formula & symmetry & method & electron mass (in the ab plane) [m_e] & electron mass (along c) [m_e] \\
\hline
Ba3CdU2S9 & P-3m1, trigonal & r2SCAN+rVV10 & 2.4 & 13 \\